DFT results

| Formula | Theory | Remark | Vibrational entropy at 300 K [k_B per atom] | Zero-point energy [meV/atom] |
|---|---|---|---|---|
| amorphous Hf₀.₄₈Y₀.₂₅La₀.₁₈Al₀.₀₉O₁.₇₄ | r2SCAN+rVV10 | a learned potential made the glass | 2.55 | 64.1 |
| amorphous Hf₀.₈₂Zr₀.₁La₀.₀₈OxNy (N/(N+O) = 0.42) | r2SCAN+rVV10 | a learned potential made the glass | 2.54 | 66.2 |
| amorphous Ta38Ga37Ti25 oxide | r2SCAN+rVV10 | a learned potential made the glass | 2.32 | 72.7 |
| amorphous Ti₀.₈₅Bi₀.₀₈Si₀.₀₇O₁.₉₆ | r2SCAN+rVV10 | a learned potential made the glass | 2.12 | 75.1 |
| amorphous Si₀.₆₆C₀.₃₄ (mass density 2.531 g cm⁻³) | r2SCAN+rVV10 | a learned potential made the glass | 1.68 | 84.1 |
| amorphous Zr₀.₃₂Si₀.₁₇Te₀.₅₁O₂ | r2SCAN+rVV10 | a learned potential made the glass | 2.50 | 70.8 |
| amorphous Hf89Ba11 oxide | r2SCAN+rVV10 | a learned potential made the glass | 2.59 | 65.1 |
| amorphous Si₀.₆₈Ca₀.₂B₀.₁₂OxNy (N/(N+O) = 0.08) | r2SCAN+rVV10 | a learned potential made the glass | 1.79 | 101 |
| amorphous Ge₇Sb₂₇Te₆₆ | r2SCAN+rVV10 | a learned potential made the glass | 6.04 | 17.2 |
| amorphous Co₆₃Hf₁₄Ni₂₃ | r²SCAN | a learned potential made the glass; some cells are partly ordered | 3.86 | 33.7 |
| amorphous H50Si30N20 at 1.970 g/cm³ | r2SCAN+rVV10 | a learned potential made the glass | 1.156 | 164 |
| amorphous Si59P25Al16 oxide | r2SCAN+rVV10 | a learned potential made the glass | 1.72 | 104 |